{"compound": "Ag2NiPdO4", "space_group": "P2/m", "method": "r2SCAN+U", "isochoric heat capacity (50 K) [J/(mol K)]": 33.6, "isochoric heat capacity (100 K) [J/(mol K)]": 72.0, "isochoric heat capacity (200 K) [J/(mol K)]": 126.4, "isochoric heat capacity (298 K) [J/(mol K)]": 156.8, "isochoric heat capacity (600 K) [J/(mol K)]": 187.2, "isochoric heat capacity (1000 K) [J/(mol K)]": 194.4}
{"compound": "Ag6 Ge1 O8 S1", "space_group": "I41/amd", "method": "r²SCAN", "isochoric heat capacity (50 K) [J/(mol K)]": 117, "isochoric heat capacity (100 K) [J/(mol K)]": 194, "isochoric heat capacity (200 K) [J/(mol K)]": 270, "isochoric heat capacity (298 K) [J/(mol K)]": 314, "isochoric heat capacity (600 K) [J/(mol K)]": 368, "isochoric heat capacity (1000 K) [J/(mol K)]": 387}
{"compound": "K1 Nd1 Te2", "space_group": "R-3m", "method": "r2SCAN+rVV10", "isochoric heat capacity (50 K) [J/(mol K)]": 53.6, "isochoric heat capacity (100 K) [J/(mol K)]": 83.6, "isochoric heat capacity (200 K) [J/(mol K)]": 95.2, "isochoric heat capacity (298 K) [J/(mol K)]": 97.6, "isochoric heat capacity (600 K) [J/(mol K)]": 99.2, "isochoric heat capacity (1000 K) [J/(mol K)]": 99.6}
{"compound": "alpha-Zr2N2S", "method": "r²SCAN", "isochoric heat capacity (50 K) [J/(mol K)]": 11.5, "isochoric heat capacity (100 K) [J/(mol K)]": 40.5, "isochoric heat capacity (200 K) [J/(mol K)]": 78.0, "isochoric heat capacity (298 K) [J/(mol K)]": 97.0, "isochoric heat capacity (600 K) [J/(mol K)]": 116.5, "isochoric heat capacity (1000 K) [J/(mol K)]": 121.5}
{"compound": "spinel CoRh2O4", "method": "r2SCAN+U", "isochoric heat capacity (50 K) [J/(mol K)]": 11.9, "isochoric heat capacity (100 K) [J/(mol K)]": 42.7, "isochoric heat capacity (200 K) [J/(mol K)]": 96.6, "isochoric heat capacity (298 K) [J/(mol K)]": 128.8, "isochoric heat capacity (600 K) [J/(mol K)]": 161.0, "isochoric heat capacity (1000 K) [J/(mol K)]": 169.4}
{"compound": "Au1 Bi2 K2 Rb3", "space_group": "R-3m", "method": "r2SCAN+rVV10", "isochoric heat capacity (50 K) [J/(mol K)]": 140.8, "isochoric heat capacity (100 K) [J/(mol K)]": 180.0, "isochoric heat capacity (200 K) [J/(mol K)]": 194.4, "isochoric heat capacity (298 K) [J/(mol K)]": 196.8, "isochoric heat capacity (600 K) [J/(mol K)]": 199.2, "isochoric heat capacity (1000 K) [J/(mol K)]": 199.2}
{"compound": "Ce1 F4 K1", "space_group": "Pnma", "method": "r2SCAN+U", "isochoric heat capacity (50 K) [J/(mol K)]": 27.6, "isochoric heat capacity (100 K) [J/(mol K)]": 75.0, "isochoric heat capacity (200 K) [J/(mol K)]": 120.6, "isochoric heat capacity (298 K) [J/(mol K)]": 135.0, "isochoric heat capacity (600 K) [J/(mol K)]": 145.8, "isochoric heat capacity (1000 K) [J/(mol K)]": 148.2}
{"compound": "Sr2InOsO6", "space_group": "P21/c", "method": "r²SCAN", "isochoric heat capacity (50 K) [J/(mol K)]": 40, "isochoric heat capacity (100 K) [J/(mol K)]": 100, "isochoric heat capacity (200 K) [J/(mol K)]": 170, "isochoric heat capacity (298 K) [J/(mol K)]": 203, "isochoric heat capacity (600 K) [J/(mol K)]": 235, "isochoric heat capacity (1000 K) [J/(mol K)]": 244}
{"compound": "Ba1 Mn1 S5 Y2", "space_group": "I4/mcm", "method": "r²SCAN", "isochoric heat capacity (50 K) [J/(mol K)]": 69.3, "isochoric heat capacity (100 K) [J/(mol K)]": 140.4, "isochoric heat capacity (200 K) [J/(mol K)]": 192.6, "isochoric heat capacity (298 K) [J/(mol K)]": 208.8, "isochoric heat capacity (600 K) [J/(mol K)]": 220.5, "isochoric heat capacity (1000 K) [J/(mol K)]": 223.2}
{"compound": "monoclinic LiYO2", "method": "r²SCAN", "isochoric heat capacity (50 K) [J/(mol K)]": 8.4, "isochoric heat capacity (100 K) [J/(mol K)]": 28.4, "isochoric heat capacity (200 K) [J/(mol K)]": 61.6, "isochoric heat capacity (298 K) [J/(mol K)]": 78.0, "isochoric heat capacity (600 K) [J/(mol K)]": 93.2, "isochoric heat capacity (1000 K) [J/(mol K)]": 97.2}
{"compound": "Ba1 In2 Se2 Te2", "space_group": "Cccm", "method": "r2SCAN+rVV10", "isochoric heat capacity (50 K) [J/(mol K)]": 89.6, "isochoric heat capacity (100 K) [J/(mol K)]": 138.6, "isochoric heat capacity (200 K) [J/(mol K)]": 163.8, "isochoric heat capacity (298 K) [J/(mol K)]": 169.4, "isochoric heat capacity (600 K) [J/(mol K)]": 173.6, "isochoric heat capacity (1000 K) [J/(mol K)]": 174.3}
{"compound": "Cu2FeSiS4", "space_group": "Pmn21", "method": "r²SCAN", "isochoric heat capacity (50 K) [J/(mol K)]": 44.8, "isochoric heat capacity (100 K) [J/(mol K)]": 95.2, "isochoric heat capacity (200 K) [J/(mol K)]": 152.8, "isochoric heat capacity (298 K) [J/(mol K)]": 174.4, "isochoric heat capacity (600 K) [J/(mol K)]": 192.8, "isochoric heat capacity (1000 K) [J/(mol K)]": 196.8}
{"compound": "Fr1 Nb1 O8 V2", "space_group": "P-3m1", "method": "r2SCAN+U", "isochoric heat capacity (50 K) [J/(mol K)]": 61, "isochoric heat capacity (100 K) [J/(mol K)]": 118, "isochoric heat capacity (200 K) [J/(mol K)]": 190, "isochoric heat capacity (298 K) [J/(mol K)]": 227, "isochoric heat capacity (600 K) [J/(mol K)]": 272, "isochoric heat capacity (1000 K) [J/(mol K)]": 289}
{"compound": "Cu1 O12 Ru2 Sr6", "space_group": "C2/m", "method": "r²SCAN", "isochoric heat capacity (50 K) [J/(mol K)]": 90, "isochoric heat capacity (100 K) [J/(mol K)]": 223, "isochoric heat capacity (200 K) [J/(mol K)]": 370, "isochoric heat capacity (298 K) [J/(mol K)]": 435, "isochoric heat capacity (600 K) [J/(mol K)]": 498, "isochoric heat capacity (1000 K) [J/(mol K)]": 514}
{"compound": "MgTiIn2", "space_group": "P4/mmm", "method": "r²SCAN", "isochoric heat capacity (50 K) [J/(mol K)]": 31.2, "isochoric heat capacity (100 K) [J/(mol K)]": 66.8, "isochoric heat capacity (200 K) [J/(mol K)]": 89.2, "isochoric heat capacity (298 K) [J/(mol K)]": 94.8, "isochoric heat capacity (600 K) [J/(mol K)]": 98.4, "isochoric heat capacity (1000 K) [J/(mol K)]": 99.2}
{"compound": "Co1 La1 O4 Sr1", "space_group": "I4mm", "method": "r2SCAN+U", "isochoric heat capacity (50 K) [J/(mol K)]": 20.3, "isochoric heat capacity (100 K) [J/(mol K)]": 61.6, "isochoric heat capacity (200 K) [J/(mol K)]": 116.9, "isochoric heat capacity (298 K) [J/(mol K)]": 142.1, "isochoric heat capacity (600 K) [J/(mol K)]": 165.2, "isochoric heat capacity (1000 K) [J/(mol K)]": 170.8}